First-principles data

compound; symmetry; system; method; remark; result; experiment
NaLi2PS4; I-42m; temperature: 300; Boltzmann equation in PET-MAD, on a structure that the potential relaxed and DFT didn't; -; "mean lattice thermal conductivity at 300 K by the Boltzmann equation in a learned potential 1.42 W/(m K); lattice thermal conductivity in its best direction at 300 K by the Boltzmann equation in a learned potential 1.65 W/(m K); lattice thermal conductivity in its worst direction at 300 K by the Boltzmann equation in a learned potential 0.97 W/(m K); ratio of the best direction's lattice thermal conductivity to the worst's at 300 K by the Boltzmann equation in a learned potential 1.69; mean lattice thermal conductivity with one isotope of each element at 300 K by the Boltzmann equation in a learned potential 1.44 W/(m K); mean width of the phonons, as a share of their frequency, at 300 K by the Boltzmann equation in a learned potential 6.1 %"; -
Cu2FeGeS4; I-42m; Nb substituting for Ge, 1 in 4; DFT (LDA); not the ground state; "density of states within about 0.4 eV of the Fermi level 0.436 states/eV per atom; spin polarisation near the Fermi level -70.79 %; net spin moment of the cell 14.99 μB; largest spin moment on one atom 2.968 μB"; -
NaPdSn; Pnma; -; a learned potential, quasi-harmonic to first order, on a structure that the potential relaxed and DFT didn't; -; "mean linear thermal expansion at 300 K by a learned potential 14.2 10⁻⁶/K; mean Grüneisen parameter at 300 K by a learned potential 1.29; thermal pressure coefficient at 300 K by a learned potential 2.43 MPa/K; thermal expansion along a at 300 K by a learned potential 24.0 10⁻⁶/K; thermal expansion along b at 300 K by a learned potential 28.5 10⁻⁶/K; thermal expansion along c at 300 K by a learned potential -10.1 10⁻⁶/K"; -
BiSb3Te6; Cm; freestanding sheet, 2-layer; SevenNet-0+D3(BJ) (machine-learned potential); -; cleavage energy 0.43 J/m2; -
rubidium bromate; R3m; -; r2SCAN+rVV10; -; magnetic moment 0.00 μB/atom; -
c-boron nitride; -; -3% equibiaxial strain in (110); DFT-PBEsol; -; "lowest optical phonon at the zone centre (negative if imaginary) 1064 cm⁻¹; mean lattice thermal conductivity at 300 K 1092 W/(m K); mean lattice thermal conductivity at 300 K with a single isotope of each element 2204 W/(m K)"; unstrained BN (zincblende, F-43m): thermal conductivity 7.6 W/(cm K) (298 K)
TaNF; I4/m; -; DFT-r2SCAN; -; volume 13.5 Å³/atom; -
NaLa; P-3m1; -; DFT-r2SCAN; -; formation energy 0.04 eV/atom; -
PbS; Cmcm; -; DFT-HSE06; -; calculated band gap 1.61 eV; PbS (galena, Fm-3m): band gap 0.4 eV
ordered Ga0.5Al0.5N; R3m; -; PET-OMAD-S (machine-learned potential); -; "mean lattice thermal conductivity at 300 K 103.0 W/(m K); lattice thermal conductivity across the c axis at 300 K 128.2 W/(m K); mean lattice thermal conductivity at 300 K with a single isotope of each element 111.0 W/(m K)"; -
strontium disilicide; R-3m; -; DFT-PBE; -; lowest optical phonon at the zone centre (negative if imaginary) 123.0 cm⁻¹; -
Ca2NF; R-3m; -; r2SCAN+rVV10; -; volume 15.1 Å³/atom; -